Within DFT-r2SCAN, Mn2CoSb2O8 [P21/c, monoclinic] is found to have a total spin moment of 0.00 μB/formula unit.

Si2TeSe [R-3m, rhombohedral] was studied in DFT-r2SCAN, where its total magnetic moment equals 0.00 μB per formula unit.

CN2S2Cl2 [Cmme] was studied in r²SCAN+D4, where its total spin moment equals 0.00 μB/formula unit.

MnTiF6 [Fm-3m] was studied in DD-r²SCANH (remark: other calculations of this phase find no net moment), where its net magnetic moment per f.u. equals 5.00 μB.